Calculations on PSr [P-62m] with r²SCAN and r²SCAN+rVV10 yield a refractive indices for light polarised (across c) of 2.410 and a refractive indices for light polarised (along c) of 2.896.
Calculations on Ca3GaNa3P4 [P63mc] with DFT (r2SCAN) yield a refractive indices for light polarised (across c) of 2.546 and a refractive indices for light polarised (along c) of 2.673.